| crystal | symmetry | functional | remark | result |
|---|---|---|---|---|
| ordered Ta0.5Nb0.5C | P-6m2, #187 | HISS | - | cell volume V (4 atoms) 51.37 Å³; volume per atom 12.84 Å³ |
| C22H4F8O2 | P-1 | PET-MAD-S 1.6+D3(BJ) (machine-learned potential) | - | cell volume V 383.4 Å³; number of formula units Z 1 |
| PdGa2S4 | P21/c | r2SCAN+rVV10 | - | cell volume V 292.2 Å³; number of formula units Z 2; volume per atom 20.87 Å³ |
| InNaRb2Cl4 | P2/m, #10 | vdW-DF2 | - | cell volume V (Z = 1) 264.8 Å³ |
| CoY2B10 | Pbam, #55 | r2SCAN | - | cell volume V (Z = 2) 253.0 Å³; volume per atom 9.730 Å³ |
| Pd3Ni2Ir | Amm2, #38 | PBEsol | - | cell volume V 158.7 Å³; number of formula units Z 2; volume per atom 13.23 Å³ |
| SrAuSi3 | I4mm | vdW-DF2 | - | cell volume V 216.4 Å³; number of formula units Z 2 |
| PdYMg2 | Cmcm, #63 | r2SCAN | - | cell volume V (Z = 4) 351.7 Å³ |
| MnCr2S4 | C2/m | r2SCAN | - | cell volume V 244.0 Å³; number of formula units Z 2 |
| Ta2TiC3 | Immm, #71 | r2SCAN | - | cell volume V 129.6 Å³; number of formula units Z 2 |
| Cr2La2O3S2 | I4/mmm, #139 | PET-OMat-S (machine-learned potential) | not the ground state | cell volume V 307.6 Å³; number of formula units Z 2 |
| Ta2ScYO8 | C2, #5 | MACE-MPA-0 (machine-learned potential) | - | cell volume V (24 atoms) 288.1 Å³ |
| ZrSiO4 | P-3m1, #164 | SevenNet-l3i5 (machine-learned potential) | - | cell volume V (12 atoms) 276.0 Å³ |
| ordered GaP0.75As0.25 | P3m1, #156 | LDA | - | cell volume V 162.4 Å³; number of atoms in the cell 8 |
| SnTeS4 | P2/m, #10 | rev-vdW-DF2 | - | cell volume V (6 atoms) 142.9 Å³ |
| ordered NiSi0.25Ge0.75 | Pm, #6 | PBE | - | cell volume V (8 atoms) 106.9 Å³ |